Calculated properties

Calculations on Nb on W's site in wolframite-type MgWO4 [P2/c] with r2SCAN with HSE06 band edges yield an E<sub>ZPL</sub> (electron capture, initial charge 0) of 3.70 eV, a d<sub>FC</sub> (electron capture, initial charge state 0) of 1.08 eV, a mean phonon energy ħω for electron capture at q = 0 of 56 meV, a lower-bound Huang-Rhys factor for capture of an electron by the defect with charge 0 of 19.1, a classical barrier for electron capture by multiphonon emission at a center of charge 0 of 1.60 eV and a luminescence peak if a centre of charge 0 captures an electron radiatively of 2.62 eV.
With r2SCAN+rVV10, we obtain for Ag1 Ir2 La4 [R-3m] (remark: metallic, and in good metals electrons carry most of the heat) a Pugh's ratio B/G of 2.26, a P-wave velocity V<sub>P</sub> of 2.60 km s⁻¹, a transverse sound velocity of 1.37 km s⁻¹, an average sound speed v<sub>avg</sub> of 1.53 km s⁻¹, a Debye temp. of 146 K and a κ<sub>min</sub> of 0.30 W m-1 K-1.